Calculated properties

Hf2TiGa2 (P4/mbm), (100) surface, 10.4 Å film / PBEsol+DMFT / Sommerfeld coefficient γ: 24.755 mJ/(mol K²)